Computed values

| Crystal | Space group | Method | Remark | Bulk over shear modulus | Longitudinal sound speed [km/s] | Transverse sound speed [km/s] | Mean sound speed [km/s] | Debye temperature [K] | Minimum lattice thermal conductivity [W/(m K)] |
|---|---|---|---|---|---|---|---|---|---|
| tetragonal La2CoPd3As4 | No. 115 | r2SCAN | metallic, and in good metals electrons carry most of the heat | 2.71 | 4.52 | 2.25 | 2.52 | 280 | 0.70 |